Cs2NaCl3 in P6_3/mmc, #194; r²SCAN+rVV10; cell volume (Z = 2) 455.2 Å³
half-Heusler HfRhAs in F-43m; GAM; unit cell volume (Z = 4) 224.1 Å³; volume per atom 18.68 Å³
MgZnO2 in Pmc2_1, #26; r²SCAN; cell volume 94.48 Å³; number of formula units Z 2
GaBP2 in R3m, #160; SevenNet-0 (machine-learned potential); unit cell volume (hexagonal axes) 187.6 Å³; number of atoms in the cell 12
ScB3N4 in Cm, #8; r²SCAN; unit-cell volume (32 atoms) 275.3 Å³
Sn3O4 in P42/mbc; r²SCAN; cell volume 468.7 Å³; number of atoms in the cell 28
La2RuRhP2O2 in P-4m2; r²SCAN; volume of the unit cell (Z = 1) 138.8 Å³
MoReSe4 in P-6m2; DFT-LDA; unit cell volume 116.7 Å³; number of atoms in the cell 6; volume per atom 19.46 Å³
Li2InAlSe3S in Cm; PET-MAD-S 1.6 (machine-learned potential); cell volume 376.9 Å³; number of formula units Z 2
AcCuF6 in R-3m; GGA-PBEsol (remark: not the ground state); volume of the conventional unit cell (hexagonal axes, 24 atoms) 300.6 Å³
K2CoSi4O10 in P-1, #2; r²SCAN+U; cell volume V 485.9 Å³; number of atoms in the cell 34; volume per atom 14.29 Å³
Zn2InN in P2_1/m, #11; r²SCAN; volume of the conventional unit cell 784.8 Å³; number of atoms in the cell 48
TiRhCu in C2/c, #15; HSE; cell volume 166.0 Å³; number of formula units Z 4; volume per atom 13.84 Å³
CoNi in P-6m2, #187; SevenNet-l3i5 (machine-learned potential); unit-cell volume (Z = 1) 21.50 Å³
Zn3MgO in Pm-3m; GGA-PBEsol; unit cell volume 76.24 Å³; number of formula units Z 1
Na3Pu3SbSe8 in R-3m, #166; r²SCAN+rVV10; unit-cell volume (hexagonal axes, Z = 3) 1232 Å³
Ta2Ti3Mn in R-3m; HSEsol; unit cell volume (hexagonal axes, 18 atoms) 279.8 Å³
Mg3ZnTe4 in Cm; BEEF-vdW; volume of the unit cell 540.1 Å³; number of formula units Z 2
VP in P-6m2, #187; GGA-PBEsol; volume of the unit cell (Z = 1) 25.82 Å³
CsNaMgO2 in C2/c, #15; r²SCAN; unit-cell volume 334.6 Å³; number of formula units Z 4
RuCo2PtSi8 in P4/mmm, #123; SevenNet-l3i5 (machine-learned potential) (remark: doubtful: it relaxed to a cell whose proportions differ from the given one's by over 8%); unit cell volume (12 atoms) 168.8 Å³; volume per atom 14.06 Å³
Sn3SiS4Se4 in P-3m1, #164; vdW-DF; unit-cell volume 317.2 Å³; number of formula units Z 1
ZrSe3 in P2_1/m, #11; r²SCAN+D3(BJ); volume of the unit cell 191.7 Å³; number of formula units Z 2
W2B3 in Imm2, #44; r²SCAN; volume of the conventional unit cell 96.96 Å³; number of atoms in the cell 10